With r²SCAN, we obtain for Ta2Mn (Cmcm) an energy of formation of -0.03 eV per atom.
With r²SCAN, we obtain for Nb6MoZn (I4/mmm) a mean Bader basin volume (Nb) of 17.1 Å³, a mean Bader basin volume (Mo) of 20.0 Å³ and a mean Bader basin volume (Zn) of 15.7 Å³.
Calculations on Cu(i) in barite-type SrSO4 with r2SCAN with HSE06 band edges yield a zero phonon line (electron capture at charge +2) of 6.39 eV, a relaxation energy (electron capture at charge +2) of 1.86 eV, a mean phonon energy (electron capture at charge +2) of 63 meV, a lower bound on the Huang Rhys factor (electron capture at charge +2) of 29.4, a classical barrier to nonradiative capture (electron capture at charge +2) of 2.77 eV and an emission peak if radiative (electron capture at charge +2) of 4.53 eV.
With HSE06 with spin–orbit coupling, we obtain for holes in Ag2PtF6 (R-3) (remark: The holes are so heavy that they may hop rather than move in bands, which the calculation assumes) a Seebeck coefficient at 300 K (doping 1e+18 per cm³) of 842 μV/K, a Seebeck coefficient at 300 K (doping 1e+19 per cm³) of 644 μV/K, a Seebeck coefficient at 300 K (doping 1e+20 per cm³) of 445 μV/K and a Seebeck coefficient at 300 K (doping 1e+21 per cm³) of 246 μV/K.